1. In2Ga3As3Sb2 (Cm, no. 8): PET-OMat-S (machine-learned potential) volume of the conventional unit cell 569.8 Å³, number of formula units Z 2
2. Mo3W (Pm-3n, no. 223): TM unit-cell volume 127.3 Å³, number of atoms in the cell 8, volume per atom 15.92 Å³